First-principles data

| Formula | Space group | Functional | Remark | Result |
|---|---|---|---|---|
| V8Al | C2/m, monoclinic | PBEsol | - | unit cell volume (Z = 2) 238.4 Å³ |
| CdTe | P42/mnm, tetragonal | PBEsol | - | unit cell volume 288.4 Å³; number of atoms in the cell 8 |
| 3C-SiC | F-43m | PBE+D3 | - | unit-cell volume (Z = 4) 83.20 Å³ |
| MgTe | P-3m1 | r2SCAN+D3(BJ) | - | cell volume (Z = 2) 131.0 Å³; volume per atom 32.76 Å³ |
| MgCuAs | P63mc | r2SCAN | - | unit cell volume (Z = 2) 98.16 Å³; volume per atom 16.36 Å³ |
| Rb2MnHgCl6 | R-3 | PBEsol | not the ground state | volume of the conventional unit cell (hexagonal axes, 30 atoms) 791.4 Å³ |
| hexagonal diamond Si | P63/mmc, hexagonal | PBEsol | - | conventional cell volume 80.44 Å³; number of atoms in the cell 4 |
| KVCl6 | F-43m, cubic | r2SCAN | - | cell volume V 911.5 Å³; number of formula units Z 4 |
| CaMgZn2Al2 | P-3m1 | PBEsol | - | unit cell volume 116.3 Å³; number of formula units Z 1 |
| Li4Be3ZnSb4 | I-42m, tetragonal | r2SCAN | - | volume of the unit cell 427.0 Å³; number of formula units Z 2 |
| Hf2TiSi2 | P4/mbm, tetragonal | r2SCAN | - | unit cell volume 171.1 Å³; number of atoms in the cell 10; volume per atom 17.11 Å³ |
| Cu3Au-type VPt3 | - | LAK | - | volume of the unit cell 61.68 Å³; number of formula units Z 1; volume per atom 15.42 Å³ |
| CdBeZn2S4 | P3m1, trigonal | r2SCAN | - | volume of the conventional unit cell (Z = 1) 156.9 Å³ |
| SrYbHf2O6 | Pmc21 | r2SCAN | - | volume of the unit cell (20 atoms) 263.8 Å³; volume per atom 13.19 Å³ |
| TmNiSn | Pnma | r2SCAN | - | cell volume 233.6 Å³; number of atoms in the cell 12; volume per atom 19.47 Å³ |
| Mo3WAu8 | Imm2, orthorhombic | MACE-MPA-0 (machine-learned potential) | - | cell volume 403.9 Å³; number of formula units Z 2 |
| FeB-type YPt | - | rVV10 | - | unit cell volume (8 atoms) 182.6 Å³ |
| Hf2AlSi2 | Pbam, orthorhombic | r2SCAN | - | volume of the conventional unit cell 166.9 Å³; number of atoms in the cell 10; volume per atom 16.69 Å³ |
| CsRbNbVN4 | F-43m, cubic | LDA | - | conventional cell volume (32 atoms) 600.8 Å³ |
| La3Cd2 | I4/mmm | HSEsol | - | volume of the conventional unit cell 307.7 Å³; number of atoms in the cell 10 |
| beta-CaCu | - | r2SCAN | - | unit cell volume 943.6 Å³; number of atoms in the cell 40 |
| Hg2CuTi-type Ti2CoAl | - | LDA | - | volume of the conventional unit cell 214.9 Å³; number of formula units Z 4 |
| Cs2Mo9Te10 | R-3, rhombohedral | r2SCAN | - | volume of the unit cell (hexagonal axes, 126 atoms) 3730 Å³ |
| β-Na2S2 | - | PBE+D3 | - | volume of the unit cell 168.8 Å³; number of atoms in the cell 8; volume per atom 21.10 Å³ |